Simulation summary

When Li<sub>2</sub>RuO<sub>3</sub> (lithium ruthenate) (C2/m, monoclinic) is calculated with PBEsol+DMFT at 600 K, the spectral weight on magnetic ions normalised to the total at the poorer edge of the DMFT energy gap, assigned 0 if there is no gap or a broad band sets it is 0.0 % and the electronic heat capacity coefficient by DMFT is 36.6 mJ/(mol K²).
When NaCo2S2 (No. 139) (double counting: fixed, kelvin: 600) is calculated with PBEsol+DMFT at 600 K with a fixed double counting, the spectral weight on magnetic ions normalised to the total at the poorer edge of the DMFT energy gap, assigned 0 if there is no gap or a broad band sets it is 0.0 % and the electronic heat capacity coefficient by DMFT is 94.0 mJ/(mol K²).